orthorhombic BaTb2NiO5 [Immm, No. 71]; r2SCAN+U; maximum sphere-projected spin moment m_s without 4f moments 1.61 μ_B
pyrochlore praseodymium ruthenate; r²SCAN; maximum sphere-projected spin moment m_s without 4f moments 1.18 μ_B; stabilization energy of the best altermagnetic state over the best competing magnetic state -0.4 meV per magnetic atom
hexagonal Tb3CoGaS7 [P63, No. 173]; r²SCAN; maximum sphere-projected spin moment m_s without 4f moments 2.43 μ_B; stabilization energy of the best altermagnetic state over the best competing magnetic state -1.6 meV per magnetic atom